Computed values

formula; symmetry; method; result
La₂AuZn₃Ge₄; P4̄m2; r2SCAN; "electrons per atom (filled shells, La 5d) 2.2; band centre from the Fermi level (filled shells, La 5d) -3.17 eV; electrons per atom (filled shells, La 4f) 0.2; band centre from the Fermi level (filled shells, La 4f) -1.77 eV; electrons per atom (filled shells, Au 5d) 9.6; band centre from the Fermi level (filled shells, Au 5d) -5.42 eV"
YAg4Zn; C2/m; r2SCAN; "electrons per atom (filled shells, Y 4d) 2.3; band centre from the Fermi level (filled shells, Y 4d) -2.24 eV; electrons per atom (filled shells, Ag 4d) 9.8; band centre from the Fermi level (filled shells, Ag 4d) -5.07 eV; electrons per atom (filled shells, Zn 3d) 10; band centre from the Fermi level (filled shells, Zn 3d) -7.72 eV"
BaHgI₄; I4₁/amd; r2SCAN+rVV10; "electrons per atom (filled shells, Ba 5p) 6.0; band centre from the valence band top (filled shells, Ba 5p) -12.26 eV; electrons per atom (filled shells, Hg 5d) 10; band centre from the valence band top (filled shells, Hg 5d) -5.87 eV; electrons per atom (filled shells, I 5p) 5.6; band centre from the valence band top (filled shells, I 5p) -1.05 eV"
V₆AuGe; Pm3̄; r2SCAN; "electrons per atom (filled shells, Ge 4p) 3.3; band centre from the Fermi level (filled shells, Ge 4p) -3.65 eV"
Sn₃Sb₄; P4̄3m; r2SCAN+rVV10; "electrons per atom (filled shells, Sb 5p) 3.3; band centre from the valence band top (filled shells, Sb 5p) -2.53 eV"
K4CuV5O15Cl; P4; r2SCAN+U; "electrons per atom (filled shells, O 2p) 4.8; band centre from the valence band top (filled shells, O 2p) -3.24 eV; electrons per atom (filled shells, Cl 3p) 5.7; band centre from the valence band top (filled shells, Cl 3p) -1.13 eV"
Ca₂AlGe₃; Pnma; r2SCAN; "electrons per atom (filled shells, Al 3p) 2.1; band centre from the Fermi level (filled shells, Al 3p) -4.19 eV; electrons per atom (filled shells, Ge 4s) 1.5; band centre from the Fermi level (filled shells, Ge 4s) -8.36 eV; electrons per atom (filled shells, Ge 4p) 3.4; band centre from the Fermi level (filled shells, Ge 4p) -2.45 eV"
BaLaAlO₄; P2₁/m; r2SCAN; "electrons per atom (filled shells, Al 3p) 0.7; band centre from the valence band top (filled shells, Al 3p) -2.43 eV; electrons per atom (filled shells, O 2p) 5.1; band centre from the valence band top (filled shells, O 2p) -1.46 eV"